Simulation summary

Formula, Symmetry, Functional, Remark, Total spin moment [μB per formula unit]
V2OF8, C2/c, r2SCAN+U+rVV10, -, 0.00
Ti-W-Co compound Ti6WCo5, Immm, r²SCAN, -, 3.07
NaSbSe2, P3112, r2SCAN+rVV10, -, 0.00
Re-Fe-Pd compound Re3Fe3Pd2, Amm2, LAK, another spin order may be lower, 7.42
PdHg2, P4/mmm, r²SCAN, -, 0.00
LiNp2VO8, Cmmm, r²SCAN, -, 4.00
Y3Cu5, Cmcm, LDA, -, 0.00
GdAt2Cl, C2/m, r2SCAN+rVV10, -, 0.00
chromium molybdenum oxide (CrMoO4), I41md, r2SCAN+U, -, 4.00
La-Y-Rh compound LaY2Rh, Cmcm, r²SCAN, -, 0.8
nickel vanadium oxide (Ni3V2O8), Cmce, optB88-vdW, in its own antiferromagnetic order, 0.00
lithium gold tantalum telluride (Li2AuTaTe4), I222, r2SCAN+rVV10, -, 0.00
HgXe35, P-6m2, rev-vdW-DF2, -, 0.00
Sc-Ni-Al compound ScNiAl, Pnma, GGA-PBE, -, 0.00
vanadium tin telluride (VSn4Te10), P-3m1, r2SCAN+D3(BJ), doubtful: it relaxed to a cell whose proportions differ from the given one's by over 8%; another spin order may be lower, 1.51
UNCl, P4/nmm, rVV10+SOC, other calculations of this phase find no net moment, 1.67
magnesium niobium cobalt antimonide (MgNb2Co3Sb3), Imm2, r²SCAN, -, 0.00
calcium beryllium nitride (CaBe2N2), I4/mcm, rev-vdW-DF2, -, 0.00
CuCd2(AsO4)2, P-1, r²SCAN, -, 0.00
hafnium vanadium phosphide (HfVP), I4/mmm, r²SCAN, -, 0.00
Pd2Te3Se3, R-3m, r2SCAN+rVV10, -, 0.00
GeNb2O7, C2, r²SCAN, -, 0.00
Sm-Co-Sn compound Sm3CoSn, Pm-3m, PBEsol+SOC, doubtful; another spin order may be lower, 16.73
magnesium zinc nickel oxide (Mg30ZnNiO32), P4/mmm, r2SCAN+U, the magnetic order is undecided, 2.00
Co-Pt-Sn compound Co4Pt3Sn, P-4m2, r²SCAN, -, 8.05
europium boride (EuB6), Pm-3m, r2SCAN+D3, -, 6.84
calcium tin telluride (CaSn3Te4), P4/mmm, r2SCAN+rVV10, -, 0.00
V2MoAl, P42/mmc, r²SCAN, -, 0.90
TiTaN3, P63/mmc, r²SCAN, -, 0.00
Si2Te, Cmcm, rev-vdW-DF2, -, 0.00
calcium gadolinium zirconium nitride (CaGdZr3N5), R3m, r²SCAN, the magnetic order is undecided, 7.0
potassium vanadium iodide (KVI3), P63/mmc, B3LYP, not the ground state, 3.0